Computed values

compound  space group  case  method  remark  result
RhSn2  Fm-3m  -  BEEF-vdW  -  DOS near EF (about ±0.2 eV) 0.391 states/eV per atom; average vF 8.392 10⁵ m/s
K3Ac2BiS6  C2/m  -  r2SCAN+rVV10  -  average K Bader charge 0.81 e; average Bi Bader charge 1.37 e; average Ac Bader charge 2.06 e; average S Bader charge -1.32 e
BaGaAsF  P4/nmm  -  r2SCAN meta-GGA  -  Im ε_inter at ħω = 3 eV 5.6; Im ε_inter at ħω = 5 eV 12
Mg4ZnSe5  R3m  at 3 GPa  DFT (PBEsol)  without LO-TO splitting  maximum zone-center phonon frequency (no LO-TO splitting) 349 cm⁻¹
CoNiAl2  Cm  -  DFT (PBEsol)  -  theoretical VBM–CBM gap 0.00 eV
Sr5In9  R-3m  -  r2SCAN meta-GGA  -  C11 70.8 GPa; C12 21.3 GPa; C13 21.2 GPa; C33 71.3 GPa; C44 18.6 GPa; C14 6.1 GPa
Ca8PdAu2  C2/m  -  r2SCAN meta-GGA  -  Ca 3d contribution to N(EF) in states per eV per Ca atom 0.46; Pd 4d contribution to N(EF) in states per eV per Pd atom 0.044; Au 5d contribution to N(EF) in states per eV per Au atom 0.026
MnN2F4  C2/m  -  r2SCAN+U+rVV10  -  effective mass of holes in the b direction 2.7 m₀; effective hole mass parallel to a 13 m₀
KNdS2  R-3m  -  r2SCAN and r2SCAN+rVV10  -  max. polar LO freq. 296 cm⁻¹
C8H8Cu3I3N6S  P-1  -  r2SCAN+rVV10  -  shortest N–H bond length 1.01 Å; shortest C–H bond length 1.08 Å; shortest C–N bond length 1.16 Å; shortest C–S bond length 1.67 Å; shortest Cu–N bond length 2.02 Å; shortest Cu–I bond length 2.56 Å
Sr2FeAuO6  C2/m  -  r2SCAN+U  without LO-TO splitting  maximum zone-center phonon frequency (no LO-TO splitting) 627 cm⁻¹
KGdSeS  R3m  -  r2SCAN+rVV10  -  E_above_hull 4 meV/atom; E_coh 4.84 eV per atom; ρ_calc 4.63 g/cc
Gd5Mg3  P4/mmm  -  r2SCAN meta-GGA  -  volume-specific absorption cross-section σ_abs/V of a small sphere in H₂O (400–700 nm) 22 μm²/μm³; volume-specific absorption cross-section σ_abs/V of a small sphere in H₂O (700–1350 nm) 6.4 μm²/μm³
Hf3ZrO8(1-11) surface  P1  -  r2SCAN meta-GGA  -  specific surface energy 1.42 J/m²
YGa2 on InGaP2(110)  -  -  r2SCAN meta-GGA  -  interface energy 0.23 J/m²
MoP4  C2/c  -  r2SCAN with spin–orbit coupling  The undoped crystal's own electrons and holes change the coefficient by 10 μV/K or more up to 10²⁰ per cm³ at 300 K, up to 10²⁰ at 600 K and up to 10²⁰ at 900 K, and the second set's often at heavier doping and lower temperature too. Those values, of which some even have their sign reversed, hang on the overlap, and on giving electrons and holes the same relaxation time. r2SCAN can close a real gap. HSE06 gives these bands a gap of 0.03 eV  intrinsic thermopower at 300 K -14 uV/K; intrinsic thermopower at 600 K -19 uV/K; intrinsic thermopower at 900 K -16 uV/K